Simulation summary

Formula	Space group	System	Functional	Remark	Result	experimental value
tetragonal La2Pd4CuP3	P-4m2	-	r2SCAN	-	perceptual lightness L* 71; colour parameter a* 1; b* coordinate in CIELAB colour space 1; C* 1	-
SrPd2SbAs	I4/mmm	-	r2SCAN	-	σ_abs/V for a small spherical nanoparticle in water at λ = 400–700 nm 26 μm²/μm³; σ_abs/V for a small spherical nanoparticle in water at λ = 700–1350 nm 7.4 μm²/μm³	-
LiCoO2(0001)/trigonal SiO2(10-11), lattice match 3	-	-	r²SCAN+rVV10	-	shortest distance across the interface 1.83 angstrom	-
trigonal Ga2Al2P3As	P3m1	-	HISS	-	calculated lowest direct bandgap 2.377 eV	-
Mn2Zn	I4/mmm	-	r2SCAN	-	unscreened Drude plasma frequency ħω_p 4.08 eV; smallest eigenvalue of the unscreened plasma frequency tensor 2.57 eV; lowest plasmon frequency 13.98 eV; Q_LSP (−ε′/ε″) at 633 nm 0.17; total solar absorptance of an opaque surface 42 %; visible light transmission (VLT) through a 10 nm film 28 %	-
cubic La6Sc2SO	Fm-3m	-	WC	-	N(E) within ~0.4 eV of EF 1.311 states/eV per atom	-
monoclinic La2AgAl3	Cm	-	r2SCAN	-	plasma frequency 2.00 eV; root mean square (RMS) electron velocity on the Fermi surface 3.31 ×10⁵ m/s; product of electrical resistivity ρ and carrier mean free path λ 45.4 ×10⁻¹⁶ Ω m²; smallest intraband plasma frequency 1.87 eV; maximum Drude plasma frequency 2.24 eV; figure of merit ρλ along the optimal transport axis 36.1 ×10⁻¹⁶ Ω m²	-
NaTiHg	P21/m	-	r2SCAN	-	density 6.72 g cm⁻³; energy relative to the most stable decomposition products 61 meV atom⁻¹; cohesive energy 2.20 eV per atom; density of states at the Fermi level 0.63 per eV per atom	-
HfCuSn	P63mc	-	r2SCAN	-	rms vibrational amplitude of hafnium along a single axis at T = 0 K 0.031 angstrom; rms vibrational amplitude of copper along a single axis at T = 0 K 0.047 angstrom; rms vibrational amplitude of tin along a single axis at T = 0 K 0.034 angstrom	-
tetragonal YMnBi2	P4/nmm	neutral missing Mn atom	r2SCAN	-	change in total cell magnetization due to one vacancy 3.78 μB	-
ZrS3(001)/Ho2O3(110)	-	-	r²SCAN+rVV10 with HSE06 band edges	4f levels left out	valence-band offset (ZrS3 minus Ho2O3) -0.73 eV; conduction-band offset (ZrS3 minus Ho2O3) -4.30 eV	-
Ta2MnRh	P4/mmm	-	r2SCAN	-	Curie point 1050 K; mean-field ordering temperature 1360 K; Curie–Weiss temperature 1360 K; energy span of the magnon dispersion 345 meV	-
tetragonal WMoSn	I4/mmm	external pressure of 1.5 GPa	AM05	-	average volume per atom 18.1 Å³/atom	-
CaWO4	P2/c	-	r2SCAN	-	energy above hull (E_hull) 33 meV atom⁻¹; cohesive energy 6.41 eV per atom; density 6.27 g cm⁻³; formation enthalpy with spin-orbit coupling -2.834 eV per atom	CaWO4 (I41/a): formation enthalpy -387 kcal/mol (298 K); CaWO4 (scheelite, I41/a): density 6.1 g/cm³ (specific gravity)
tetragonal ZrTi2Co3	P4/mmm	-	r2SCAN	-	plasma frequency 4.04 eV; root mean square (RMS) electron velocity on the Fermi surface 4.07 ×10⁵ m/s; product of electrical resistivity ρ and carrier mean free path λ 13.1 ×10⁻¹⁶ Ω m²; smallest intraband plasma frequency 3.12 eV; maximum Drude plasma frequency 4.42 eV; figure of merit ρλ along the optimal transport axis 11.1 ×10⁻¹⁶ Ω m²	-
Ge6As2P6Se3	P31m	carriers: electrons	HSE06	-	minimum eigenvalue of the electron effective mass tensor at the HSE06 level 0.31 mₑ; HSE06 electron effective mass along the heaviest direction 1.00 mₑ; assured DOS mass md* for electrons from HSE06 1.58 mₑ; HSE06 conduction-band complexity factor 7.7; assured electron complexity factor (HSE06) 7.7; HSE06 minimum direct CB1–CB2 splitting near the CBM 0.03 eV	-
tetragonal zirconium silicon telluride	P4/nmm	-	r²SCAN+rVV10	-	σ_abs/V for a small spherical nanoparticle in water at λ = 400–700 nm 10 μm²/μm³; σ_abs/V for a small spherical nanoparticle in water at λ = 700–1350 nm 8.0 μm²/μm³	-
orthorhombic barium perchlorate	Fddd	-	r2SCAN	-	Cl–O nearest-neighbor distance 1.43 angstrom; Ba–O nearest-neighbor distance 2.92 angstrom	-
rhombohedral Hg3In2Se5S	R3	-	r²SCAN+rVV10	-	average Hg Bader charge 0.44 e; average In Bader charge 1.16 e; average Se Bader charge -0.58 e; average S Bader charge -0.76 e	-
orthorhombic cobalt sulfarsenide	Pmn21	-	r2SCAN	-	rms displacement of Co along the a axis at 298 K 0.057 angstrom; u_rms(Co) along b at 298 K 0.054 angstrom; u_rms,∥c(Co, 298 K) 0.053 angstrom; rms displacement of As along the a axis at 298 K 0.060 angstrom; u_rms(As) along b at 298 K 0.057 angstrom; u_rms,∥c(As, 298 K) 0.057 angstrom	-
zinc-blende indium arsenide	F-43m	-	r²SCAN+rVV10	-	density 5.60 g cm⁻³; energy relative to the most stable decomposition products -273 meV atom⁻¹; cohesive energy 3.21 eV per atom	density 5.66 g/cm³ (given as specific gravity), cohesive energy 3.15 eV per atom (zincblende)
hexagonal cuprous chromite	P63/mmc	(11-20) surface, CuCrO2-terminated, with CuCrO2 beneath, from the bulk band edges	HSE06	-	VBM depth below vacuum 5.23 eV	-
NaCl(110)/MgSc2S4(110), lattice match 2	-	-	r²SCAN+rVV10	-	work per unit area to separate the interface into two free surfaces 0.644 J m⁻²; shortest distance across the interface 2.59 angstrom; interface dipole potential -0.522 eV	-
monoclinic KLiSi2O5	P21	-	r2SCAN	-	C44 50.5 GPa; C55 22.5 GPa; C66 37.3 GPa; C15 8.8 GPa; C25 -2.2 GPa; C35 1.3 GPa	-